First-principles data

## AgAuAl2O4 (P-6m2, hexagonal), holes
r2SCAN with spin–orbit coupling results
remark: The undoped crystal's own electrons and holes change the coefficient by 10 μV/K or more up to 10¹⁸ per cm³ at 600 K and up to 10¹⁹ at 900 K, and the second set's often at heavier doping and lower temperature too. Those values hang on the gap, and on giving electrons and holes the same relaxation time. r2SCAN usually makes a gap too narrow. HSE06 gives these bands a gap of 1.36 eV
highest power factor over relaxation time (300 K): 28 ×10¹⁰ W/(m K² s)
highest power factor over relaxation time (600 K): 54 ×10¹⁰ W/(m K² s)
highest power factor over relaxation time (900 K): 76 ×10¹⁰ W/(m K² s)

## ordered GeTe0.5Se0.5 (Pmc21, orthorhombic), holes
r2SCAN with spin–orbit coupling results
remark: The undoped crystal's own electrons and holes change the coefficient by 10 μV/K or more up to 10¹⁹ per cm³ at 600 K and up to 10²⁰ at 900 K, and the second set's often at heavier doping and lower temperature too. Those values hang on the gap, and on giving electrons and holes the same relaxation time. r2SCAN usually makes a gap too narrow. HSE06 gives these bands a gap of 0.36 eV
highest power factor over relaxation time (300 K): 25 ×10¹⁰ W/(m K² s)
highest power factor over relaxation time (600 K): 73 ×10¹⁰ W/(m K² s)
highest power factor over relaxation time (900 K): 120 ×10¹⁰ W/(m K² s)

## CaMg(AsO4)F (C2/c), holes
HSE06 with spin–orbit coupling results
remark: The holes are so heavy that they may hop rather than move in bands, which the calculation assumes
highest power factor over relaxation time (300 K): 13 ×10¹⁰ W/(m K² s)
highest power factor over relaxation time (600 K): 21 ×10¹⁰ W/(m K² s)
highest power factor over relaxation time (900 K): 22 ×10¹⁰ W/(m K² s)

## CdBeSe2 (I-42d, tetragonal), electron carriers
HSE06 with spin–orbit coupling results
highest power factor over relaxation time (300 K): 1.7 ×10¹⁰ W/(m K² s)
highest power factor over relaxation time (600 K): 4.7 ×10¹⁰ W/(m K² s)
highest power factor over relaxation time (900 K): 8.3 ×10¹⁰ W/(m K² s)